compound, functional, remark, result
Ta₂GaC(0001) (P6₃/mmc) deposited on SiGe(110) (F4̄3m), r²SCAN+rVV10, this method failed a lab check: work of separation, work of separation 3.86 J m-2
La₂TiO₅(010) (Pnma) deposited on SiSe₂(110) (Ibam), r²SCAN+rVV10, -, work of separation 0.35 J m-2; shortest nearest-neighbor distance across the interface 2.87 Å; interface dipole potential step ΔV -0.27 eV
BaWO₄(001) (I4₁/a) deposited on PbTiO₃(100) (Pm3̄m), r²SCAN+rVV10, -, work of separation 1.16 J m-2; shortest nearest-neighbor distance across the interface 2.17 Å; interface dipole potential step ΔV -0.474 eV
P63/mmc Ti2AlN(0001) on Fm-3m TbTe(100), r²SCAN+rVV10, -, work of separation 2.29 J m-2; shortest nearest-neighbor distance across the interface 2.71 Å; contact potential difference (CPD) 1.62 eV
Mo₂B(001) (I4/mcm) deposited on GaP(100) (F4̄3m), r²SCAN+rVV10, this method failed a lab check: work of separation, work of separation 3.73 J m-2
NiB(010) (Cmcm) deposited on AuSn(101̄1) (P6₃/mmc), r²SCAN+rVV10, -, work of separation 2.03 J m-2; shortest nearest-neighbor distance across the interface 2.19 Å; contact potential difference (CPD) 0.514 eV
KNdS₂(101̄4) (R3̄m) deposited on MoTe₂(0001) (P6₃/mmc), r²SCAN+rVV10, -, work of separation 0.334 J m-2; shortest nearest-neighbor distance across the interface 3.65 Å; interface dipole potential step ΔV -0.183 eV
PbS(100) (Fm3̄m) deposited on Na₃AgO₂(110) (Ibam), r²SCAN+rVV10, -, work of separation 0.838 J m-2; shortest nearest-neighbor distance across the interface 2.21 Å; interface dipole potential step ΔV 1.80 eV
Al(100) (Fm3̄m) deposited on ZrTe₃(001) (P2₁/m), r²SCAN+rVV10, -, work of separation 0.610 J m-2; shortest nearest-neighbor distance across the interface 2.95 Å; contact potential difference (CPD) -0.684 eV
"Fm-3m Pd(100) on P63mc BeO(10-10), fit 4", r²SCAN+rVV10, this method failed a lab check: work of separation, work of separation 1.25 J m-2
Im-3m Ta(110) on F-43m AlAs(110), r²SCAN+rVV10, this method failed a lab check: work of separation, work of separation 2.64 J m-2
SiGe(110) (F4̄3m) deposited on BaB₂Se₆(001) (Cmce), r²SCAN+rVV10, -, work of separation 1.01 J m-2; shortest nearest-neighbor distance across the interface 2.30 Å; interface dipole potential step ΔV 0.60 eV
WSi₂(001) (I4/mmm) deposited on LiTa₃O₈(010) (C2/c), r²SCAN+rVV10, this method failed a lab check: work of separation, work of separation 1.53 J m-2
Pmn21 WTe2(001) on F-43m AlAs(110), r²SCAN+rVV10, this method failed a lab check: work of separation, work of separation 0.23 J m-2
interface between CoAl(110) and KBr(110), r²SCAN+rVV10, this method failed a lab check: a work of adhesion's change between two substrates, work of separation 0.43 J m-2; interfacial work of adhesion (bounded above by 2γ of the metal) 0.43 J m-2; θc 147 °
Ca₃GeO(110) (Imma) deposited on WSe₂(0001) (P6₃/mmc), r²SCAN+rVV10, -, work of separation 0.56 J m-2; shortest nearest-neighbor distance across the interface 3.07 Å; interface dipole potential step ΔV -1.18 eV
"YB₁₂(100) (Fm3̄m) deposited on Au(100) (Fm3̄m), coincidence cell 3", r²SCAN+rVV10, -, work of separation 2.33 J m-2; shortest nearest-neighbor distance across the interface 2.23 Å; contact potential difference (CPD) -1.54 eV
MgBr₂(0001) (P3̄m1) deposited on ZrSe₂(0001) (P3̄m1), r²SCAN+rVV10, -, work of separation 0.247 J m-2; shortest nearest-neighbor distance across the interface 3.88 Å; interface dipole potential step ΔV -0.0978 eV
MoO₂(010) (P2₁/c) deposited on Ru(0001) (P6₃/mmc), r²SCAN+rVV10, -, work of separation 2.53 J m-2; shortest nearest-neighbor distance across the interface 1.99 Å; contact potential difference (CPD) 1.07 eV
IrO₂(101) (P4₂/mnm) deposited on Nb₂Se(001) (C2/m), r²SCAN+rVV10, -, work of separation 2.10 J m-2; shortest nearest-neighbor distance across the interface 1.98 Å; contact potential difference (CPD) 1.80 eV
interface between Cr(110) and TiO2-ended BaTiO₃(001), r²SCAN+rVV10, this method failed a lab check: a work of adhesion's change between two substrates, work of separation 2.21 J m-2; interfacial work of adhesion (bounded above by 2γ of the metal) 2.21 J m-2; θc 107 °
CdSe(0001)A (P6₃mc) deposited on BaMg₂P₂(0001) (P3̄m1), r²SCAN+rVV10, -, work of separation 1.12 J m-2; shortest nearest-neighbor distance across the interface 2.65 Å; interface dipole potential step ΔV 0.901 eV
"Na(110) (Im3̄m) deposited on Ta₂C(011̄1) (P3̄m1), coincidence cell 2", r²SCAN+rVV10, -, work of separation 1.15 J m-2; shortest nearest-neighbor distance across the interface 2.59 Å; contact potential difference (CPD) -1.62 eV
BN(110) (F4̄3m) deposited on HgCdTe₂(001) (P4̄m2) [zincblende (100)], r²SCAN+rVV10, -, work of separation 0.26 J m-2; shortest nearest-neighbor distance across the interface 3.12 Å; interface dipole potential step ΔV -0.14 eV
Nb₃Te(100) (Pm3̄n) deposited on GaN(112̄0) (P6₃mc), r²SCAN+rVV10, this method failed a lab check: work of separation, work of separation 2.95 J m-2
MoSe₂(0001) (P6₃/mmc) deposited on AlF₃(101̄1) (R3̄c), r²SCAN+rVV10, -, work of separation 0.168 J m-2; shortest nearest-neighbor distance across the interface 3.06 Å; interface dipole potential step ΔV -0.264 eV
Pt(110) (Fm3̄m) deposited on La₂O₃(011̄1) (P3̄m1), r²SCAN+rVV10, this method failed a lab check: work of separation, work of separation 1.59 J m-2
"SiC(111)B (F4̄3m) deposited on BP(111)A (F4̄3m), coincidence cell 3", r²SCAN+rVV10, -, work of separation 5.77 J m-2; distance between the closest film and substrate atoms 1.70 Å
Pm-3m YPt3(100) on Pm-3m BaZrO3(100), r²SCAN+rVV10, this method failed a lab check: work of separation, work of separation 2.28 J m-2
Fd-3m ZrW2(100) on Fd-3m Bi2Ru2O7(100), r²SCAN+rVV10, -, work of separation 5.44 J m-2; shortest nearest-neighbor distance across the interface 1.94 Å
SrIn₂O₄(001) (Pnma) deposited on Cs₂HgO₂(001) (I4/mmm), r²SCAN+rVV10, -, work of separation 0.59 J m-2; shortest nearest-neighbor distance across the interface 2.44 Å; interface dipole potential step ΔV 2.62 eV
Fm-3m ZrO2(111) on P63/mmc K3Bi(0001), r²SCAN+rVV10, -, work of separation 0.257 J m-2; shortest nearest-neighbor distance across the interface 3.19 Å; interface dipole potential step ΔV 0.917 eV